Compound	Symmetry	System	Theory	Result
Ca₂EuCu₂O₄Cl₂	#139	-	DFT (r2SCAN)	formation energy per atom -2.2 eV per atom
ZrTaCo2Ir2Zn2	P-4m2	193Ir Mössbauer spectrum	DFT (r2SCAN)	chemical isomer shift of Ir relative to iridium metal 1.08 mm/s
Cd₃BeTe₄	#215	Cd self-interstitial (Cdᵢ)	r2SCAN+rVV10 with HSE06 band edges	no. of unpaired e⁻ (charge +2) 0.00; no. of unpaired e⁻ (charge +1) 1; no. of unpaired e⁻ (charge 0) 0.00
Cu2Al2Te3S	C2	-	DFT (r2SCAN)	calculated band gap 1.4 eV
La₂Pd₆GaSi	#59	-	DFT (r2SCAN)	density of states at the Fermi energy 0.50 per eV per atom
pseudobrookite Fe₂TiO₅	-	-	r2SCAN+U	a-axis hole effective mass 2.0 m₀; m*h,b 2.2 m₀; mh* along c 8.2 m₀
Ga5In3P8	P3m1	-	GFN1-xTB (tight binding)	frequency of the lowest Γ-point optical mode (negative values denote imaginary frequencies) 28.75 1/cm
LiTaO2	P63/mmc	-	r2SCAN shifted to the HSE06 gap	real part of the refractive index at 589 nm with the electric field perpendicular to c 3.17; refractive index for 589 nm light polarised parallel to the c-axis 2.10
MgInF₅	#15	-	DFT (r2SCAN)	K0 94 GPa
CuNbMoTe₄	#57	temperature: 300	DFT (r2SCAN)	phonon thermal conductivity along the c axis at room temperature from r2SCAN Boltzmann transport calculations 10.22 W m-1 K-1
Cs₂Ba₂US₆	#12	600 K	r2SCAN+rVV10	κL 0.63 W m-1 K-1; isotopically pure κph 0.64 W m-1 K-1; κL at 100 nm grain size 0.56 W m-1 K-1; thermal diffusivity α (lattice only) 0.56 mm²/s; volumetric specific heat at constant volume 1.14 MJ/(m³ K); heat-capacity-weighted anharmonic linewidth (% of frequency) 6.4
YPd₅Al₇	#44	-	DFT (r2SCAN)	⟨V_Bader⟩(Y) 15.6 Å3; ⟨V_Bader⟩(Pd) 23.8 Å3; ⟨V_Bader⟩(Al) 10.7 Å3